With r2SCAN+rVV10, we obtain for Pb$_2$CdBr$_6$ (P$\bar{3}$) a theoretical minimum direct band gap of 3.45 eV and a theoretical band-gap energy (incl. SOC) of 2.92 eV.

With r2SCAN+rVV10 with HSE06 band edges, we obtain for monolayer PdSe$_2$ in contact with Pd(111) (remark: this method failed a lab check: a barrier's change between two contacts, against spectra) an n-SBH of 1.015 eV and a p-SBH of 1.23 eV.

Calculations on the GaAs$_{0.125}$P$_{0.5625}$Sb$_{0.3125}$/Ge heterojunction, pseudomorphic on GaAs(110) with HSE06 + spin-orbit coupling yield a VBM of GaAs$_{0.125}$P$_{0.5625}$Sb$_{0.3125}$ relative to Ge of -0.392 eV, a theoretical E$_g$(GaAs$_{0.125}$P$_{0.5625}$Sb$_{0.3125}$) of 1.433 eV and a theoretical E$_g$(Ge) of 0.711 eV.

Calculations on BaSr$_2$PbF$_8$ (I4/mmm) with r²SCAN yield a ⟨ε$_{static}$⟩ of 11.4, an average polar phonon energy of 41 meV and an average phonon energy of 24 meV.

Calculations on Rb$_2$Y$_2$BiO$_6$ (C2/m) with r²SCAN yield an electron effective mass of 1.80 mₑ.

Calculations on PtO$_2$(010) [Pnnm] deposited on Bi$_4$Te$_3$(10$\bar{1}$4) [R$\bar{3}$m] with r2SCAN+rVV10 yield a separation work of 2.09 J/m², a shortest interatomic distance across the interface of 2.20 angstrom and an interfacial dipole of 3.19 eV.

Calculations on ordered SrGe$_{0.25}$Si$_{0.75}$ (Pmm2) with r²SCAN yield a formation energy from the elements of -0.59 eV per atom.

With r2SCAN+U, we obtain for Gd2FeSbO7 (Imma) a Sb 5s electron count per atom (filled states) of 0.7, a Sb 5s-band center vs. VBM (occupied states) of -8.67 eV, a Sb 5p electron count per atom (filled states) of 1.0, a Sb 5p-band center vs. VBM (occupied states) of -5.48 eV, an O 2p electron count per atom (filled states) of 5.0 and an O 2p-band center vs. VBM (occupied states) of -3.03 eV.

Calculations on Zn3V2O8 (Cmce) with r²SCAN yield a density of 4.91 g/cm^3, an energy relative to competing phases of -1 meV atom⁻¹ and a cohesive energy (E$_{coh}$) of 4.93 eV per atom. Experimentally, it has a density of 5 g/cm³.

With r²SCAN, we obtain for YMgAgCd (F$\bar{4}$3m) an Y 4d electron count per atom (filled states) of 2.8, a band center ε_4d − E$_F$ of occupied Y states of -1.62 eV, an Ag 4d electron count per atom (filled states) of 9.8, a band center ε_4d − E$_F$ of occupied Ag states of -4.96 eV, a Cd 4d electron count per atom (filled states) of 9.9 and a band center ε_4d − E$_F$ of occupied Cd states of -9.07 eV.

Calculations on SnAs2Po4 (R-3m) with r2SCAN+rVV10 yield a density of states at the Fermi energy including spin-orbit interaction of 0.09 per eV per atom.

With r2SCAN+rVV10, we obtain for BeZnGe$_2$As$_4$ (I$\bar{4}$) a G-modulus of 51 GPa and a Young's modulus E of 125 GPa.

With r2SCAN with HSE06 band edges, we obtain for Se$_{Sb}$ in CdSb-type ZnSb (in the growth that favours it most) a ΔH$_f$ (E$_F$ = E$_{VBM}$ + E$_g$/2) of 1.44 eV.

Calculations on CaRu$_2$Al$_2$B (P4/mmm) with r²SCAN yield a K$_0$ of 130 GPa.

Calculations on Mn$_2$Fe$_3$Sn(PO$_4$)$_6$ (P1) with r2SCAN+U yield an unsigned on-site spin magnetic moment (Fe, w/ SOC) of 3.99 Bohr magnetons and a total spin magnetic moment with spin-orbit coupling of 14.00 μB per formula unit.

Calculations on Fr$_2$TlCuBr$_6$ (Fm$\bar{3}$m) with r2SCAN+rVV10 yield a band center ε_4p − E$_F$ of occupied Br states of -2.12 eV.

With MEAM (force field), we obtain for Mn$_3$Fe$_2$Co (Cm) a VRH shear modulus G of 56.44 GPa, an E$_{Hill}$ of 151.4 GPa, a Poisson's ratio (Hill) of 0.341, a polycrystalline longitudinal sound velocity of 5.463 km s⁻¹, a polycrystalline shear wave velocity of 2.683 km s⁻¹ and an elastic-constant Debye temperature T$_D$ of 393.6 K.

Calculations on Eu6TeO12 (R-3) with r²SCAN yield a hull distance of 0.0 meV atom⁻¹, a cohesive energy (E$_{coh}$) of 5.44 eV per atom, a density of 7.48 g/cm^3 and a spin-orbit-corrected formation energy per atom of -2.859 eV per atom.

With HSE, we obtain for TiTaC (I4$_1$md) a V/N of 13.3 Å^3/atom.

With HSE, we obtain for the (100) surface of AgInSe2 (Pna21) (7.3 Å film) an E$_{surf}$ of 0.29 J/m².

With r²SCAN, we obtain for Y$_2$PdAg$_6$ (C2/m) a N_4d(E$_F$) of Y in states/(eV·Y atom) of 0.72, a N_4d(E$_F$) of Pd in states/(eV·Pd atom) of 0.14 and a N_4d(E$_F$) of Ag in states/(eV·Ag atom) of 0.038.

With r2SCAN+U shifted to the HSE06 gap, we obtain for FeHf2F11 (Ibam) a refractive index in the long-wavelength limit of 1.55, a high-frequency relative permittivity of 2.39, an index of refraction n for 589 nm light of 1.56, a birefringence in the long-wavelength limit of 0.030, a Δn at 589 nm of 0.033 and a reciprocal dispersive power of 54.

Calculations on C4H10Sb (P-1) with HSE yield a theoretical minimum direct band gap of 1.88 eV, a theoretical band-gap energy (incl. SOC) of 1.87 eV and a theoretical direct band gap with SOC of 1.87 eV.

Calculations on CaMg$_2$CrN$_4$ (Pmn2$_1$) with r²SCAN yield a Ca phonon band center of 216 cm⁻¹, a Mg phonon band center of 317 cm⁻¹, a Cr phonon band center of 410 cm⁻¹ and a N phonon band center of 519 cm⁻¹.

Calculations on C$_{13}$H$_{13}$NOS (P2$_1$) with HSE yield a theoretical VBM–CBM gap of 3.89 eV.

With GGA-PBEsol, we obtain for ordered Hf$_{0.5}$Ti$_{1.5}$Zn (P$\bar{3}$m1) (remark: without LO-TO splitting) a maximum zone-center phonon frequency (no LO-TO splitting) of 252 cm⁻¹.

Calculations on AgInSnSe$_4$ (I$\bar{4}$) with r2SCAN+rVV10 (remark: without LO-TO splitting) yield a maximum zone-center phonon frequency (no LO-TO splitting) of 239 cm⁻¹.

Calculations on NiSnTe3 (P21/m) with r2SCAN+rVV10 yield a net magnetic moment μ of 0.00 μB per atom.

Calculations on CsCl-type SrTe (Pm-3m) with r2SCAN+rVV10 yield an energy separation ΔE to the next valence band of 2.90 eV.

Calculations on ordered Hf$_{0.5}$Zr$_2$Ti$_{0.5}$Si$_2$ (P4/m) with r²SCAN yield a mean Bader basin volume V$_{Bader}$ of Hf of 17.7 Å³, a mean Bader basin volume V$_{Bader}$ of Zr of 15.6 Å³, a mean Bader basin volume V$_{Bader}$ of Ti of 14.2 Å³ and a mean Bader basin volume V$_{Bader}$ of Si of 21.8 Å³.

Calculations on the (0 1 0) face of Rb$_2$Cu$_2$ZrS$_4$ (C2/m) (5.7 Å film) with MVS yield an E$_{vac}$ − E$_{VBM}$ of 3.23 eV.

Calculations on a self-trapped hole in MgBeSi2P4 (I-4) with r²SCAN (remark: no self-trapped carrier was found) yield a self-trapping energy of 0.00 eV.